Computed values

Within PBEsol+DMFT, Zr2Ta3Fe (space group R-3m) is found to have a largest lasting moment of a d shell in the paramagnet of 0.000 μB, a largest instantaneous moment of a d shell of 1.768 μB and a mass enhancement of the quasiparticles of 1.036.